Simulation summary

crystal, space group, method, cell volume (Z = 2) [Å³], volume per atom [Å³]
GaGeP, P3m1, DFT-LDA, 122.6, 20.43